## Nb2Br7F3 [P-1]
r2SCAN+rVV10 results
calculated electronic band gap: 2.00 eV

## cesium calcium oxide Cs₂CaO₂ [Ibam, no. 72]
DFT (r2SCAN) results
electronic dielectric permittivity εel (r2SCAN meta-GGA): 3.41